First-principles data

| Crystal | Space group | Case | Theory | Remark | Result | measured |
|---|---|---|---|---|---|---|
| scandium palladium phosphide (ScPdP) | #189 | (10-10) surface, 5.7-Å-thick slab | PBEsol+DMFT | - | Sommerfeld coefficient 3.429 mJ/(mol K²) | - |
| Y-Fe-Cu compound Y₂FeCu | #38 | - | DFT (r2SCAN) | - | ΔE_hull 107 meV per atom; cohesive energy 4.22 eV atom⁻¹; DOS at the Fermi level 0.68 per eV per atom; Sommerfeld parameter γ from the bare DOS at EF 6.40 mJ/(mol K²); crystal density 5.65 g/cm3 | - |
| rhodium gallium germanide (Rh₂Ga₂Ge) | #12 | - | PBEsol+DMFT | - | Sommerfeld coefficient 6.220 mJ/(mol K²) | - |
| Ti-Rh-In compound Ti₄RhIn₃ | #123 | - | DFT (r2SCAN) | - | ΔE_hull 33 meV per atom; cohesive energy 4.31 eV atom⁻¹; DOS at the Fermi level 0.81 per eV per atom; Sommerfeld parameter γ from the bare DOS at EF 15.20 mJ/(mol K²); crystal density 7.37 g/cm3 | - |
| Fe3SnGe2 | P6/mmm | - | r2SCAN, harmonic, at constant volume | - | lattice specific heat at 298 K in the harmonic approximation (r2SCAN) 139.8 J/(mol K) | - |
| La-Rh-Zn compound La₈RhZn₂ | #12 | - | DFT (r2SCAN) | - | ΔE_hull 39 meV per atom; cohesive energy 3.89 eV atom⁻¹; DOS at the Fermi level 0.88 per eV per atom; Sommerfeld parameter γ from the bare DOS at EF 22.8 mJ/(mol K²); crystal density 6.68 g/cm3 | - |
| W-Cu-Al compound W₂CuAl₅ | #123 | - | DFT (r2SCAN) | - | ΔE_hull 30 meV per atom; cohesive energy 4.89 eV atom⁻¹; DOS at the Fermi level 0.09 per eV per atom; Sommerfeld parameter γ from the bare DOS at EF 1.76 mJ/(mol K²); crystal density 8.12 g/cm3; formation energy E_f calculated with spin–orbit coupling (SOC) -0.153 eV atom⁻¹ | - |
| lanthanum cerium nitride (LaCe₃N₄) | #65 | - | DFT (r2SCAN) | - | ΔE_hull 4 meV per atom; cohesive energy 6.03 eV atom⁻¹; DOS at the Fermi level 0.63 per eV per atom; Sommerfeld parameter γ from the bare DOS at EF 11.84 mJ/(mol K²); crystal density 7.58 g/cm3 | - |
| calcium lanthanum copper germanide (CaLaCu₂Ge₄) | #38 | - | DFT (r2SCAN) | - | ΔE_hull 28 meV per atom; cohesive energy 4.22 eV atom⁻¹; DOS at the Fermi level 0.30 per eV per atom; Sommerfeld parameter γ from the bare DOS at EF 5.76 mJ/(mol K²); crystal density 6.30 g/cm3 | - |
| magnesium platinum scandium oxide (MgPtSc₂O₆) | #148 | - | DFT (r2SCAN) | - | CV,m at 50 K 16 J/(mol K); CV,m at 100 K 60 J/(mol K); CV,m at 200 K 140 J/(mol K); CV,m at 298 K 185 J/(mol K); CV,m at 600 K 230 J/(mol K); CV,m at 1000 K 242 J/(mol K) | - |
| barium platinum titanium oxide (Ba₆PtTi₅O₁₈) | #156 | - | DFT (r2SCAN) | - | CV,m at 50 K 114 J/(mol K); CV,m at 100 K 276 J/(mol K); CV,m at 200 K 495 J/(mol K); CV,m at 298 K 600 J/(mol K); CV,m at 600 K 702 J/(mol K); CV,m at 1000 K 732 J/(mol K) | - |
| scandium indium silicide (Sc₂InSi₂) | #127 | - | DFT (r2SCAN) | - | ΔE_hull 61 meV per atom; cohesive energy 4.59 eV atom⁻¹; DOS at the Fermi level 0.32 per eV per atom; Sommerfeld parameter γ from the bare DOS at EF 3.80 mJ/(mol K²); crystal density 4.64 g/cm3 | - |
| VPt₂S₄Te₂ | #12 | 2D form, 2 ML | PBEsol+DMFT | - | Sommerfeld coefficient 67.239 mJ/(mol K²) | - |
| Zn-Ga compound Zn₅Ga₇ | #12 | - | DFT (r2SCAN) | - | ΔE_hull 100 meV per atom; cohesive energy 2.17 eV atom⁻¹; DOS at the Fermi level 0.31 per eV per atom; Sommerfeld parameter γ from the bare DOS at EF 8.9 mJ/(mol K²); crystal density 6.54 g/cm3 | - |
| rhombohedral perovskite LaCuO₃ | - | - | PBEsol+DMFT | - | Sommerfeld coefficient 3.700 mJ/(mol K²) | - |
| TiCr2Pt9 | P4/mmm | - | DFT (r2SCAN) | - | ΔE_hull 0.0 meV per atom; cohesive energy 5.78 eV atom⁻¹; DOS at the Fermi level 0.98 per eV per atom; Sommerfeld parameter γ from the bare DOS at EF 27.7 mJ/(mol K²); crystal density 17.71 g/cm3; formation energy E_f calculated with spin–orbit coupling (SOC) -0.528 eV atom⁻¹ | - |
| Ti-Cr-Rh-Al compound TiCrRhAl | #216 | - | DFT (r2SCAN) | - | ΔE_hull 80 meV per atom; cohesive energy 4.89 eV atom⁻¹; DOS at the Fermi level 0.79 per eV per atom; Sommerfeld parameter γ from the bare DOS at EF 7.48 mJ/(mol K²); crystal density 6.79 g/cm3 | - |
| Mg-In-Sn compound MgInSn₂ | #123 | - | DFT (r2SCAN) | - | ΔE_hull 114 meV per atom; cohesive energy 2.64 eV atom⁻¹; DOS at the Fermi level 0.39 per eV per atom; Sommerfeld parameter γ from the bare DOS at EF 3.72 mJ/(mol K²); crystal density 6.16 g/cm3; formation energy E_f calculated with spin–orbit coupling (SOC) 0.019 eV atom⁻¹ | - |
| GePH | R3m | - | r2SCAN+rVV10, harmonic | relaxed again to a c axis 7% longer than its try's | ratio of the frequencies just above and just below the lowest phonon gap in r2SCAN (1 for a gapless spectrum) 1.88; zero-point energy EZP from r2SCAN phonons 95.5 meV per atom; r2SCAN vibrational entropy at 298 K 65.1 J/(mol K) | - |
| Sc4Pd2ZnIn | R-3m | - | DFT (r2SCAN) | - | ΔE_hull 52 meV per atom; cohesive energy 4.18 eV atom⁻¹; DOS at the Fermi level 0.63 per eV per atom; Sommerfeld parameter γ from the bare DOS at EF 11.92 mJ/(mol K²); crystal density 6.21 g/cm3 | - |
| Li-Tl compound LiTl | #64 | - | DFT (r2SCAN) | - | ΔE_hull 86 meV per atom; cohesive energy 1.99 eV atom⁻¹; DOS at the Fermi level 0.33 per eV per atom; Sommerfeld parameter γ from the bare DOS at EF 1.58 mJ/(mol K²); crystal density 7.88 g/cm3; formation energy E_f calculated with spin–orbit coupling (SOC) -0.208 eV atom⁻¹ | LiTl (B2, Pm-3m): formation enthalpy = -53.6 kJ/mol |
| amorphous Hf47Zr28Ta13Al12 oxide | - | - | r2SCAN+rVV10 | a learned potential made the glass | phonon contribution to the entropy at room temperature 2.30 k_B per atom; zero-point vibrational energy 70.9 meV per atom | - |
| Nb-Rh-Cu compound Nb₃Rh₄Cu | #51 | - | DFT (r2SCAN) | - | ΔE_hull 29 meV per atom; cohesive energy 6.02 eV atom⁻¹; DOS at the Fermi level 0.62 per eV per atom; Sommerfeld parameter γ from the bare DOS at EF 11.68 mJ/(mol K²); crystal density 10.49 g/cm3 | - |
| Ti₃PdPt₂In₂Al | #38 | - | DFT (r2SCAN) | - | ΔE_hull 30 meV per atom; cohesive energy 4.95 eV atom⁻¹; DOS at the Fermi level 0.20 per eV per atom; Sommerfeld parameter γ from the bare DOS at EF 4.32 mJ/(mol K²); crystal density 9.82 g/cm3; formation energy E_f calculated with spin–orbit coupling (SOC) -0.732 eV atom⁻¹ | - |